Simulation summary

r2SCAN meta-GGA predicts that YAlIrO6 (P-31c) has a u_rms of O along c at 298 K of 0.080 Å and a r.m.s. amplitude of thermal vibration of O transverse to the c-axis at T = 298 K of 0.074 Å.

r2SCAN meta-GGA predicts that Ge11S2 (010) (Cmcm) has a surface energy per unit area of 0.3 J/m^2.

r2SCAN meta-GGA predicts that SrPdP2O6 (R3) has a density ρ of 3.664 g/cm3, a mean NN distance of 1.666 Å, a length of lattice vector a of 5.932 Å, a lattice constant c of 15.70 Å and a mean bond length between the P site and its 6 nearest neighbours of 2.326 Å.

GGA-PBEsol predicts that CaBrCl (P-421m) (2 + 2 superlattice) has a low-frequency dielectric constant of 8.

r2SCAN meta-GGA gives YCo4B4 (P4_2/nmc) (remark: without LO-TO splitting) a highest optical phonon frequency at Γ of 819 1/cm.

r2SCAN meta-GGA predicts that Au8InSb2 (P-1) has a mean atomic volume of 21 Å3/atom.

r2SCAN+U gives LaCoB5O10 (P2_1/c) a magnitude of C_Q(Co) of 74.2 MHz and a highest-frequency Co NQR line of 14.4 MHz.

r2SCAN meta-GGA predicts that Ca2Ni4Ge3 (Cmce) has a N(E_F) of 0.54 per eV per atom.